Computed values

compound	symmetry	theory	result
Ba(ClO3)2	#43	r²SCAN	refractive index na (E ∥ a) 1.604; n (E ∥ b) 1.610; refractive index for light polarized along the c axis 1.553
BaAl2Sb2O7	#155	r²SCAN	no 1.840; refractive index for light polarized along the c axis 1.730
BaSrAg2S2F2	#99	r²SCAN	no 2.242; refractive index for light polarized along the c axis 2.009
Ta4Ir5Sb5	#82	r²SCAN	no 4.002; refractive index for light polarized along the c axis 4.027